{"formula": "chalcopyrite SnMgP2", "xc": "Boltzmann equation in r²SCAN+rVV10", "max/min LTC anisotropy at 300 K (DFT-r2SCAN + BTE)": 1.14, "lowest principal lattice thermal conductivity at 300 K from the phonon Boltzmann equation with r2SCAN force constants [W/m·K]": 17.92, "r2SCAN+vdW average phonon linewidth-to-frequency ratio at 300 K [%]": 0.8, "κl,avg (300 K, phonon BTE, r2SCAN) [W/m·K]": 18.73}
{"formula": "LaMnSbO6", "sg": "P312", "xc": "Boltzmann equation in r²SCAN", "remark": "without scattering by spins", "max/min LTC anisotropy at 300 K (DFT-r2SCAN + BTE)": 1.24, "lowest principal lattice thermal conductivity at 300 K from the phonon Boltzmann equation with r2SCAN force constants [W/m·K]": 6.99, "average lattice thermal conductivity at 300 K (r2SCAN) [W/m·K]": 8.13}
{"formula": "MnGeO4", "sg": "P2/c", "xc": "Boltzmann equation in r²SCAN", "remark": "without scattering by spins", "max/min LTC anisotropy at 300 K (DFT-r2SCAN + BTE)": 1.21, "lowest principal lattice thermal conductivity at 300 K from the phonon Boltzmann equation with r2SCAN force constants [W/m·K]": 27.55, "κl,avg (300 K, phonon BTE, r2SCAN) [W/m·K]": 29.53, "direction-averaged κL (r2SCAN, 300 K, 20 nm grains) [W/m·K]": 8}
{"formula": "VTaO4", "sg": "I41md", "xc": "Boltzmann equation in r²SCAN", "remark": "without scattering by spins", "max/min LTC anisotropy at 300 K (DFT-r2SCAN + BTE)": 1.05, "lowest principal lattice thermal conductivity at 300 K from the phonon Boltzmann equation with r2SCAN force constants [W/m·K]": 10.62, "average lattice thermal conductivity at 300 K (r2SCAN) [W/m·K]": 10.95}